Formula	Symmetry	Method	Unit cell volume (5 atoms) [Å³]
SnI₄	No. 215	r2SCAN+D3(BJ)	232.6